hybrid DFT (HSE06) predicts that the (01-12) face of K2SrNb6Cl18 (space group No. 148) (top layer K, then 2 Cl, from the bulk band edges) has a surface ionization potential (IP) of 4.96 eV.
DFT (r2SCAN) predicts that the (001) surface of Bi3VO7 (space group P-1) (ending in Bi over O, from the bulk band edges) has a surface ionization potential (IP) of 6.15 eV.
DFT (r2SCAN) gives the (110) face of rhodium orthophosphate (space group No. 12) a surface ionization potential (IP) of 5.99 eV.
hybrid DFT (HSE06) predicts that the (100) face of BaSi2O4(OH)2·2H2O (space group No. 14) (top layer H, then a half-occupied layer of O2H2 and OH, from the bulk band edges) has a surface ionization potential (IP) of 7.72 eV.
hybrid DFT (HSE06) gives the (110) surface of MgGeP2 (space group I-42d) (ending in P over MgGe, from the bulk band edges) a surface ionization potential (IP) of 5.76 eV.
DFT (r2SCAN) gives the (001) surface of BePt4S5 (space group I-4m2) a surface ionization potential (IP) of 5.87 eV.
hybrid DFT (HSE06) predicts that the (01-12) face of CaCu2F9 (space group No. 150) (top layer CuF2, then F, from the bulk band edges) (remark: The electron affinity lies outside the usual range, so it may be wrong) has a surface ionization potential (IP) of 10.07 eV.
r2SCAN+U gives the (20-1) face of KNiGa2(PO4)3·2H2O (space group No. 15) (top layer O, then O, O and O, from the bulk band edges) a surface ionization potential (IP) of 7.91 eV.
hybrid DFT (HSE06) gives the (100) face of BaSrCu2O4 (space group No. 38) (top layer BaCuO2, then SrCuO2, from the bulk band edges) a surface ionization potential (IP) of 4.01 eV.
HISS+SOC gives the (001) face of Sr2VN3 (space group No. 15) (18.3 Å thin film) a surface ionization potential (IP) of 4.74 eV.
hybrid DFT (HSE06) predicts that the (101) face of Ba2OTe (space group No. 129) (top layer Te, then Ba, from the bulk band edges) has a surface ionization potential (IP) of 5.61 eV.
DFT (r2SCAN) gives the (001) face of beta-barium tetraborate (top layer 4 O, then BaB4O3, from the bulk band edges) a surface ionization potential (IP) of 6.95 eV.
hybrid DFT (HSE06) gives the (001) face of orthorhombic SmVO3 (top layer 2 O, then O, from the bulk band edges) (remark: 4f levels left out) a surface ionization potential (IP) of 4.85 eV.
hybrid DFT (HSE06) gives the (010) face of Cs2Li2GeO4 (space group No. 2) (top layer CsO, then Li, from the bulk band edges) a surface ionization potential (IP) of 4.15 eV.
DFT (r2SCAN) gives the (1110) surface of Zn5TeSe4 (space group I-4m2) (ending in Zn5TeSe4 over Zn5TeSe4, from the bulk band edges) a surface ionization potential (IP) of 5.64 eV.
r2SCAN+U gives the (100) face of Cs2KFeF6 (space group No. 225) (top layer KFeF4, then F, from the bulk band edges) a surface ionization potential (IP) of 7.02 eV.
hybrid DFT (HSE06) predicts that the (010) face of C10H15CaNO9P2 (space group No. 2) (top layer 2 H (out of 3 H), then O, H, H (out of 3 H), H2O2, H, C2H and C4HO4, from the bulk band edges) has a surface ionization potential (IP) of 6.82 eV.
DFT (PBEsol) predicts that the (110) surface of Ta4Ir5As5 (space group I-4) has a surface ionization potential (IP) of 4.56 eV.
hybrid DFT (HSE06) gives the (100) face of ordered In0.5Al0.5Cl2 (space group No. 62) (top layer Cl, then AlCl2 and In, from the bulk band edges) a surface ionization potential (IP) of 7.64 eV.
DFT (r2SCAN) predicts that the (110) surface of Mg2ZnS3 (space group Cmc21) has a surface ionization potential (IP) of 6.73 eV.
rVV10 gives an atomically thin sheet of CaMgP2Se6 (space group No. 146) (thickness of 4 layers) (remark: doubtful) a surface ionization potential (IP) of 6.27 eV.
hybrid DFT (HSE06) predicts that the (110) surface of NaLiZnSe2 (space group C2/m) (15.2 Å film) has a surface ionization potential (IP) of 5.73 eV.
DFT (r2SCAN) predicts that the (011) face of barium titanium trisulfide (space group No. 62) has a surface ionization potential (IP) of 4.52 eV.
DFT (r2SCAN) predicts that the (101) face of Ba2LuBO2N2 (space group No. 123) has a surface ionization potential (IP) of 2.71 eV.
hybrid DFT (HSE06) predicts that the (001) surface of ZnIn2TeSe3 (space group P1) (ending in half a plane of In over Te, from the bulk band edges) has a surface ionization potential (IP) of 5.69 eV.
DFT (r2SCAN) gives the (116) face of La2Mn2ThP2O4 (space group No. 139) a surface ionization potential (IP) of 3.52 eV.
rev-vdW-DF2 gives an atomically thin sheet of CdI2-type hafnium(IV) selenide (1L) a surface ionization potential (IP) of 5.69 eV.
DFT-LDA predicts that the (11-20) face of CsTlTe (space group No. 156) (12.4 Å thin film) has a surface ionization potential (IP) of 3.95 eV.
hybrid DFT (HSE06) predicts that the (201) face of Rb2PdH4 (space group No. 136) (top layer H, then a half-occupied layer of Rb, H and Pd, from the bulk band edges) has a surface ionization potential (IP) of 5.33 eV.
r2SCAN+rVV10 predicts that the (118) face of Bi3O2S3 (space group No. 139) (top layer S, then Bi, Bi and O2S2, from the bulk band edges) has a surface ionization potential (IP) of 4.57 eV.
hybrid DFT (HSE06) gives the (11-20) face of ordered Mg0.2Hg0.8S (space group No. 156) (top layer MgHg4S5, then MgHg4S5, from the bulk band edges) a surface ionization potential (IP) of 5.72 eV.
r2SCAN+D3(BJ)-ATM predicts that the (010) surface of BaCaSi (space group Pnma) (12.5 Å film) has a surface ionization potential (IP) of 2.83 eV.